Calculations on ZnMo2O4 [Fd-3m] with r2SCAN+U yield a magnetic moment of 0.00 μB/atom.
With r2SCAN+rVV10, we obtain for KCdPuCl6 [P-31c, no. 163] a magnetic moment of 0.56 μB/atom.
With PBEsol0, we obtain for Fe7Sn7F34 [C2/m, no. 12] (remark: not the ground state) a magnetic moment of 0.71 μB/atom.
Calculations on Ti4MoCo3 [P4/mmm, no. 123] with r2SCAN yield a magnetic moment of 0.26 μB/atom.
With r2SCAN+rVV10, we obtain for TaRuS4 [Pmn21, no. 31] a magnetic moment of 0.00 μB/atom.
With PBEsol, we obtain for Fe2Ni3Pt4 [Fmm2, no. 42] a magnetic moment of 1.02 μB/atom.
Calculations on TlCuScF6 [C2, no. 5] with r2SCAN+U yield a magnetic moment of 0.11 μB/atom.
With r2SCAN, we obtain for rocksalt thorium monocarbide [Fm-3m, no. 225] a magnetic moment of 0.00 μB/atom.
Calculations on Sr2FeZrO6 [P4/mmm, no. 123] with r2SCAN+U yield a magnetic moment of 0.40 μB/atom.
Calculations on TlCuOsCl6 [C2, no. 5] with r2SCAN+rVV10 yield a magnetic moment of 0.22 μB/atom.
With r2SCAN, we obtain for BaSrAuN [Cmcm, no. 63] a magnetic moment of 0.00 μB/atom.
With r2SCAN+U, we obtain for MnNbO4 [I-4m2] a magnetic moment of 0.67 μB/atom.
With revTPSS, we obtain for T′-neodymium cuprate [I4/mmm, no. 139] (remark: 4f moments left out) a magnetic moment of 0.02 μB/atom.
Calculations on fluorite-type radium fluoride with r2SCAN+U yield a magnetic moment of 0.00 μB/atom.
With r2SCAN, we obtain for Ir2Co2NiAl5 [C2/m, no. 12] a magnetic moment of 0.17 μB/atom.
With r2SCAN, we obtain for ordered Sr0.25Ca0.75SnO3 [Pm, no. 6] a magnetic moment of 0.00 μB/atom.
With r2SCAN, we obtain for MnAu6Zn8 [R-3, no. 148] a magnetic moment of 0.00 μB/atom.
With r2SCAN, we obtain for La3YO6 [P-3m1, no. 164] a magnetic moment of 0.00 μB/atom.
With r2SCAN, we obtain for Ca5Ga6O14 [Cmc21, no. 36] a magnetic moment of 0.00 μB/atom.
With HSE12, we obtain for DyCo2BC [I4mm] a magnetic moment of 1.05 μB/atom.
With r2SCAN+rVV10, we obtain for ScVWO7 [P1] a magnetic moment of 0.00 μB/atom.
Calculations on Na3Fe(SO4)3 [R-3, no. 148] with r2SCAN+U yield a magnetic moment of 0.00 μB/atom.
With r2SCAN, we obtain for MgCu2Si [Fm-3m, no. 225] a magnetic moment of 0.00 μB/atom.
With r2SCAN+U, we obtain for CuAu2F8 [P21/c, no. 14] a magnetic moment of 0.09 μB/atom.